[DFT (r2SCAN)] FeHfRhSc (space group P4mm, no. 99): E_form = -0.55 eV per atom
[r2SCAN+rVV10] MnRb2SSe2 (space group P-1, no. 2): E_form = -1.05 eV per atom